Er2Tl3In3 (Pmmm) was studied in r2SCAN+rVV10, where its unit cell volume (8 atoms) equals 196.1 Å³.